Simulation summary

YbTa4Ge4 in #2
functional: DFT-r2SCAN
mass density: 12.66 g/cc
cohesion energy: 5.95 eV/atom
DOS at the Fermi level: 0.26 per eV per atom

Ta3Ag in #221
functional: DFT-PBEsol
mass density: 15.58 g/cc
average nearest-neighbor distance: 2.905 Å
unit-cell edge length a: 4.109 Å
average Ta-site bond length (12 nearest neighbors): 2.905 Å

TiTa2B4 in #71
functional: DFT-r2SCAN
mass density: 10.65 g/cc
energy relative to the most stable decomposition products: 15 meV per atom
cohesion energy: 7.45 eV/atom
DOS at the Fermi level: 0.18 per eV per atom

RbZnScF6 in #51
functional: DFT-r2SCAN
mass density: 3.80 g/cc
energy relative to the most stable decomposition products: 28 meV per atom
cohesion energy: 4.72 eV/atom

NiCo2O6 in #162
functional: DFT-r2SCAN
mass density: 4.92 g/cc
energy relative to the most stable decomposition products: 76 meV per atom
cohesion energy: 4.43 eV/atom

SrNi3Cu2Si3 in #63
functional: DFT-r2SCAN
mass density: 6.08 g/cc
cohesion energy: 4.61 eV/atom
DOS at the Fermi level: 0.39 per eV per atom

K2PtP in Cmcm
functional: r2SCAN+rVV10
mass density: 4.99 g/cc
energy relative to the most stable decomposition products: 6 meV per atom
cohesion energy: 3.45 eV/atom
DOS at the Fermi level: 0.28 per eV per atom

Cs3CuFeO4 in #15
functional: DFT-r2SCAN
mass density: 5.19 g/cc
cohesion energy: 3.84 eV/atom